crystal & symmetry & functional & result & observed \\
\hline
Cs3Bi2NpS6 & C2/m, #12 & r2SCAN+rVV10 & energy above hull 0.0 meV/atom; cohesive energy 3.84 eV/atom; density 5.70 g/cm³; formation energy with spin-orbit coupling -1.194 eV/atom & - \\
Cs2Li2BaBr6 & C2/m, #12 & r2SCAN+rVV10 & energy above hull 88 meV/atom; cohesive energy 3.44 eV/atom; density 3.51 g/cm³ & - \\
RbBiP4O12 & C2/c, #15 & DFT-r2SCAN & energy above hull 0.0 meV/atom; cohesive energy 5.07 eV/atom; density 4.11 g/cm³; formation energy with spin-orbit coupling -2.219 eV/atom & - \\
Fr2RbSbBr6 & Fm-3m & r2SCAN+rVV10 & energy above hull 55 meV/atom; density 4.47 g/cm³; formation energy with spin-orbit coupling -1.465 eV/atom & - \\
C11H9AuCl3N & P-1, #2 & r2SCAN+rVV10 & energy above hull 211 meV/atom; cohesive energy 4.83 eV/atom; density 2.49 g/cm³; formation energy with spin-orbit coupling -0.102 eV/atom & - \\
CsAgB2Cl8 & P-3, #147 & r2SCAN+rVV10 & energy above hull 12 meV/atom; cohesive energy 3.57 eV/atom; density 3.18 g/cm³ & - \\
TlAgSrF6 & P4_2nm, #102 & DFT-r2SCAN & energy above hull 80 meV/atom; cohesive energy 3.86 eV/atom; density 5.37 g/cm³; formation energy with spin-orbit coupling -2.504 eV/atom & - \\
Pb2(CO3)(S2O3) & Pnma & DFT-r2SCAN & energy above hull 33 meV/atom; cohesive energy 4.62 eV/atom; density 5.89 g/cm³; formation energy with spin-orbit coupling -1.262 eV/atom & density = 5.947 g/cm³ (fassinaite, calculated from lattice parameters, X-ray) \\
FrBe4As3 & P4/mmm, #123 & DFT-r2SCAN & energy above hull 0.0 meV/atom; density 5.21 g/cm³; formation energy with spin-orbit coupling -0.326 eV/atom & - \\
Rb2AgAcBr6 & P21/c & r2SCAN+rVV10 & energy above hull 67 meV/atom; cohesive energy 3.56 eV/atom; density 4.59 g/cm³; formation energy with spin-orbit coupling -1.797 eV/atom & - \\
SrCo4In2Ge4 & I-42m & DFT-r2SCAN & energy above hull 27 meV/atom; cohesive energy 3.95 eV/atom; density 7.67 g/cm³ & - \\
C11H11ClN2O3 & P-1, #2 & r2SCAN+rVV10 & energy above hull 345 meV/atom; cohesive energy 4.82 eV/atom; density 1.60 g/cm³ & - \\
Na2(HF2)F2 & P2/m, #10 & DFT-r2SCAN & energy above hull 41 meV/atom; cohesive energy 3.32 eV/atom; density 2.25 g/cm³ & - \\
CsInSnBr6 & P312, #149 & r2SCAN+rVV10 & energy above hull 70 meV/atom; cohesive energy 2.91 eV/atom; density 3.84 g/cm³; formation energy with spin-orbit coupling -1.148 eV/atom & - \\
Tl3U2PuSe6 & C2/m, #12 & r2SCAN+rVV10 & energy above hull 3 meV/atom; cohesive energy 4.52 eV/atom; density 8.36 g/cm³; formation energy with spin-orbit coupling -1.207 eV/atom & - \\
C24H20CdN10O6 & P-1, #2 & r2SCAN+rVV10 & energy above hull 342 meV/atom; cohesive energy 4.96 eV/atom; density 1.85 g/cm³ & - \\